compound & space group & system & theory & remark & result & measured \\
\hline
johannsenite (CaMnSi2O6) & - & (110) facet, top layer O, then Mn, from the bulk band edges & HSE06 & - & surface electron affinity (EA) 1.93 eV & - \\
BaAg2GaO4 & I222 & - & r²SCAN & - & V/N 14.9 Å3/atom & - \\
(311)-oriented NbVMn4 surface & F-43m & - & r²SCAN & - & γ_surf 2.07 J/m2 & - \\
BaSrLuBiO6 & Pc & - & r²SCAN & - & closest Bi–O contact distance 2.10 Å; closest Lu–O contact distance 2.18 Å; closest Sr–O contact distance 2.58 Å; closest Ba–O contact distance 2.67 Å & - \\
Y2MoAl3 & R-3m & - & r²SCAN & metallic, and in good metals electrons carry most of the heat & electronic contribution to the thermal conductivity at 300 K (Wiedemann–Franz law) 12 W/(m·K); B/G ratio 1.52; longitudinal elastic wave velocity (vl) 6.08 km s⁻¹; shear wave velocity 3.60 km s⁻¹; mean sound speed 3.99 km s⁻¹; Debye characteristic temperature 437 K; κL,min 1.0 W/(m·K) & - \\
V4Mn3Os & Pmmm & spin polarisation off & r²SCAN & - & G-modulus 143 GPa; modulus of elasticity in tension 366 GPa & - \\
VOF3 & P21/c & O on F's site, site 4e at 0.15 0.64 0.05, in equilibrium with the phases into which the crystal would decompose & r2SCAN+rVV10 with HSE06 band edges & - & defect formation energy ΔHD,q (q = +2, EF = EV) -1.61 eV; defect formation energy ΔHD,q (q = 0, EF = EV) 1.97 eV; defect formation energy ΔHD,q (q = -1, EF = EV) 5.12 eV & - \\
MgCu5 & Cmmm & - & r²SCAN & - & absorptive part of the interband relative permittivity at 0.5 eV 58; absorptive part of the interband relative permittivity at 0.75 eV 14; absorptive part of the interband relative permittivity at 1 eV 6.1; absorptive part of the interband relative permittivity at 1.25 eV 4.4; absorptive part of the interband relative permittivity at 1.5 eV 3.2; absorptive part of the interband relative permittivity at 2 eV 3.9 & - \\
BaCeMoN4 & P21/m & - & r2SCAN + SOC & - & spin splitting ΔEVB 0.00 meV; VB spin-splitting coefficient α 0.00 eV Å; spin splitting of the conduction band 0.00 meV; spin-splitting coefficient αCB 0.00 eV Å & - \\
R3m NiS(11-20) on R-3m RbErS2(10-14) & - & - & r2SCAN+rVV10 & this method failed a lab check: work of separation & work of separation per unit area 0.492 J/m2 & - \\
CaMgTi2O6 & R3 & fluorine at an interstitial site (F_i) & r2SCAN, against HSE06's band edges & - & donor level below the CBM 3.02 eV; acceptor level above the VBM 2.24 eV; depth of the deepest CTL from the closest band edge 2.24 eV & - \\
tin sesquiselenide & Pnma & - & r2SCAN+rVV10 shifted to the HSE06 gap & - & refractive index n along [100] at λ = 589 nm 4.30; RI at 589 nm (along b) 4.09; refractive index nc at 589 nm 4.66 & - \\
cubic GaN(110)/monoclinic MgWO4(010) heterostructure & - & - & r2SCAN+rVV10 with HSE06 band edges & - & Ev(GaN) - Ev(MgWO4) 1.90 eV; Ec(GaN) - Ec(MgWO4) 0.0924 eV & - \\
(100)-oriented InAl3Sb4 surface & P-43m & top layer Al (out of InAl), then 2 Sb, from the bulk band edges & r2SCAN+rVV10 & - & surface electron affinity (EA) 4.17 eV & - \\
SrTe & P63/mmc & - & r2SCAN+rVV10 shifted to the HSE06 gap & - & no(589 nm) 2.46; refractive index nc at 589 nm 2.49 & SrTe (Fm-3m): refractive index 2.408 (at 589 nm) \\
MnIr2Ga8 & C2/m & - & r²SCAN & - & normalized volume derivative of the magnetic moment, (V/M)(dM/dV) 3.26; hydrostatic bulk modulus 90.1 GPa & - \\